Computed values

Within r2SCAN meta-GGA, ZrCo2Zn in Fm-3m is found to have a ħω_p of 3.28 eV, an RMS Fermi velocity of 3.77 ×10⁵ m/s and a ρλ of 18.6 ×10⁻¹⁶ Ω m².

Within optPBE-vdW, hcp Cd is found to have a lowest optical phonon frequency at Γ (imaginary shown as negative) of 27.63 cm⁻¹.